Simulation summary

When Hf2Cu2Si2AsP [P4mm] is calculated with PET-OMat-S (machine-learned potential), the volume of the unit cell is 124.6 Å³, the number of formula units Z is 1 and the volume per atom is 15.58 Å³.
We ran DFT-PBEsol on MgHgGe2As4 [I-4] and found that its volume of the unit cell is 397.2 Å³ and its number of formula units Z is 2.
When Li3SbTe3 [Pna2_1, No. 33] is calculated with DFT-r2SCAN, the volume of the unit cell (28 atoms) is 804.7 Å³.
We ran Stillinger-Weber (force field) on Cd4Hg4TeS7 [P1, No. 1] and found that its volume of the unit cell is 415.3 Å³ and its number of formula units Z is 1.
When CdGa4Sb4Te [R3m, No. 160] is calculated with DFT-r2SCAN, the volume of the unit cell (hexagonal axes) is 899.7 Å³ and the number of formula units Z is 3.
When K2CuNbSe4 [Fddd, No. 70] is calculated with DFT-HSE06, the volume of the unit cell is 1931 Å³, the number of formula units Z is 8 and the volume per atom is 30.17 Å³.
We ran DFT-r2SCAN on ZnInGeAs3 [C222_1, No. 20] and found that its volume of the unit cell (24 atoms) is 586.6 Å³ and its volume per atom is 24.44 Å³.
We ran MACE-MPA-0+D3(BJ) (machine-learned potential) on BaAgBiS3 [P2_1/m, No. 11] and found that its volume of the unit cell (12 atoms) is 310.6 Å³.
We ran PBEsol+D3(BJ) on Hg2MgTe3 [P-3m1, No. 164] and found that its volume of the unit cell (Z = 1) is 154.5 Å³ and its volume per atom is 25.75 Å³.
When AuBiNb2O6 [Pmm2, No. 25] is calculated with MACE-MPA-0 (machine-learned potential) (remark: doubtful: it relaxed to a cell whose proportions differ from the given one's by over 8%), the volume of the unit cell is 148.0 Å³, the number of atoms in the cell is 10 and the volume per atom is 14.80 Å³.
We ran DFT-r2SCAN on Hf4RhAu [P4/mmm] and found that its volume of the unit cell (Z = 1) is 116.9 Å³.
We ran DFT-HSE06 on Ag2ZnSiSe3S [P1] and found that its volume of the unit cell is 187.8 Å³ and its number of formula units Z is 1.
We ran DFT-PBEsol on FePd8Cu2 [C2/m, No. 12] and found that its volume of the unit cell is 304.4 Å³, its number of atoms in the cell is 22 and its volume per atom is 13.83 Å³.
We ran vdW-DF-cx on Na3TaS4 [I-42m] and found that its volume of the unit cell (16 atoms) is 452.1 Å³ and its volume per atom is 28.26 Å³.
We ran r2SCAN+D3(BJ) on Sn3PtS8 [P-3m1] (remark: doubtful) and found that its volume of the unit cell is 261.9 Å³ and its number of atoms in the cell is 12.
When TiNb6Rh [Cmmm, No. 65] is calculated with DFT-r2SCAN, the volume of the unit cell is 274.9 Å³ and the number of formula units Z is 2.
We ran SevenNet-l3i5 (machine-learned potential) on Fe6N [P-31m, No. 162] and found that its volume of the unit cell is 75.62 Å³, its number of atoms in the cell is 7 and its volume per atom is 10.80 Å³.
When LuGa3 [Pm-3m] is calculated with MACE-MPA-0 (machine-learned potential), the volume of the unit cell (Z = 1) is 74.56 Å³ and the volume per atom is 18.64 Å³.
We ran DFT-r2SCAN on CaMnOsP2 [I-4m2] and found that its volume of the unit cell is 157.6 Å³ and its number of atoms in the cell is 10.
When NiAl2 [Fm-3m, No. 225] is calculated with DFT (LDA), the volume of the unit cell is 174.4 Å³ and the number of formula units Z is 4.
We ran DFT-r2SCAN on Cs5H4Br [C2/m, No. 12] and found that its volume of the unit cell (Z = 2) is 723.9 Å³.
When CrMn11P23N [P1, No. 1] is calculated with DFT-r2SCAN, the volume of the unit cell (36 atoms) is 490.0 Å³.
When MgSe [R3m, No. 160] is calculated with DFT-PBEsol, the volume of the unit cell (hexagonal axes) is 470.9 Å³ and the number of atoms in the cell is 18.
When Y3CuSi2Al3 [P-62m, No. 189] is calculated with DFT-PBEsol, the volume of the unit cell (Z = 1) is 168.3 Å³.
We ran OFR2 on NiBi2 [P6_3/mmc, No. 194] and found that its volume of the unit cell is 287.6 Å³ and its number of formula units Z is 4.
When LiNiAsO4 [I-4, No. 82] is calculated with PET-OMat-S (machine-learned potential), the volume of the unit cell is 186.1 Å³ and the number of formula units Z is 2.
When Zr2PtSe3STe2 [Cm, No. 8] is calculated with rVV10, the volume of the unit cell is 467.7 Å³ and the number of atoms in the cell is 18.
We ran r2SCAN+SOC on AgIn6Sb [P4/mmm] and found that its volume of the unit cell (Z = 1) is 202.2 Å³.
When Rb2PtF6 [P-3m1, No. 164] is calculated with DFT-r2SCAN, the volume of the unit cell (9 atoms) is 146.2 Å³.
We ran r2SCAN+rVV10 on ordered HfSe1.5S1.5 [Pm, No. 6] and found that its volume of the unit cell is 175.5 Å³ and its number of atoms in the cell is 8.
When C12H18O5 [Pc, No. 7] is calculated with r2SCAN+rVV10, the volume of the unit cell (70 atoms) is 574.7 Å³ and the volume per atom is 8.210 Å³.
When Ga3AlN2P2 [P3m1, No. 156] is calculated with MACE-MPA-0 (machine-learned potential), the volume of the unit cell is 125.0 Å³, the number of formula units Z is 1 and the volume per atom is 15.63 Å³.